Compound & Symmetry & Functional & Result \\
\hline
PbSb2O6-type strontium metaantimonate & - & r2SCAN+rVV10 & unit cell volume (Z = 1) 129.2 Å³ \\
SiP2N4S & P-1 & r2SCAN+rVV10 & conventional cell volume 442.2 Å³; number of formula units Z 4; volume per atom 13.82 Å³ \\
trigonal PdFe2 & P-3m1 & r2SCAN & unit cell volume (Z = 2) 79.85 Å³ \\
cubic ZrRb2I6 & Fm-3m & PET-MAD-S 1.6 (machine-learned potential) & unit cell volume (Z = 4) 1569 Å³ \\